Calculated properties

MnSnS₄ (P2/m, #10), AFM stacking of FM (010) layers / BEEF-vdW (remark: doubtful: it includes the strain energy of another functional's geometry) / energy relative to the FM-initialized state: 39.61 meV per Mn atom
MnPdPtO₆ (P3̄1c, #163), nonmagnetic calculation / HSE06 hybrid DFT (remark: doubtful: it includes the strain energy of another functional's geometry) / energy relative to the FM-initialized state: 3220 meV per Mn atom